compound  symmetry  method  theoretical G₀W₀ quasiparticle band gap [eV]
Ge3SeS2  P3m1  G₀W₀@r²SCAN  0.73